First-principles data

We ran r²SCAN+U on Cu2InIrO6 (#15) and found that its net magnetization is 0.00 μ_B/atom.
When Mg8CoAg2 (#71) is calculated with r2SCAN, the net magnetization is 0.00 μ_B/atom.
We ran r2SCAN on Co19Si8B4 (#5) and found that its net magnetization is 0.52 μ_B/atom.
When Ba2YCu (#63) is calculated with r2SCAN, the net magnetization is 0.00 μ_B/atom.
We ran r2SCAN on La2O (#164) and found that its net magnetization is 0.00 μ_B/atom.
We ran r2SCAN on Co2PdPtNi5 (#2) (P-1 configuration, 100% heteroatomic pairs) and found that its net magnetization is 0.94 μ_B/atom.
We ran r²SCAN+rVV10 on CIPS (CuInP2S6) (#9) and found that its net magnetization is 0.00 μ_B/atom.
When CdNiO2 (R-3m) is calculated with r²SCAN+U, the net magnetization is 0.00 μ_B/atom.
When Cs3Cu2AlSn2S8 (#89) is calculated with HSE06, the net magnetization is 0.00 μ_B/atom.
When Hf2VS4Te2 (#8) is calculated with r²SCAN+D3(BJ), the net magnetization is 0.17 μ_B/atom.
We ran r²SCAN+rVV10 on Fr2MnVS4 (#15) and found that its net magnetization is 0.00 μ_B/atom.
When SrCaFe2As2F2 (#99) is calculated with r2SCAN, the net magnetization is 0.00 μ_B/atom.
When YbFe2Ge2 (#139) (magnetic ordering: ferromagnetic) is calculated with r²SCAN-L (remark: 4f moments left out), the net magnetization is 0.72 μ_B/atom.
When Sr2CoMnO6 (#139) is calculated with r²SCAN+U, the net magnetization is 0.71 μ_B/atom.
We ran r2SCAN on Sc3As2S (#164) and found that its net magnetization is 0.00 μ_B/atom.
We ran PBEsol on UPt2Si2 (#129) and found that its net magnetization is 0.40 μ_B/atom.
When TiCo (#221) (biaxial ε∥ = +1%, (110) plane) is calculated with PBEsol, the net magnetization is 0.36 μ_B/atom.
We ran r²SCAN+U on Li3V2O2(PO4)2 (#2) and found that its net magnetization is 0.18 μ_B/atom.
When MnIr2Ga4 (#166) is calculated with r2SCAN (remark: the magnetic order is undecided), the net magnetization is 0.49 μ_B/atom.
When Rb2CuBr3Cl (#38) is calculated with LDA+SOC (remark: not the ground state), the net magnetization is 0.12 μ_B/atom.
We ran r2SCAN on AgCuSbO4 (#74) and found that its net magnetization is 0.14 μ_B/atom.
We ran r2SCAN on Mn3Co2Ge3 (#193) and found that its net magnetization is 1.37 μ_B/atom.
When RuNO2F6 (#65) is calculated with LDA, the net magnetization is 0.30 μ_B/atom.
When PbBiO2I (#107) is calculated with r2SCAN, the net magnetization is 0.00 μ_B/atom.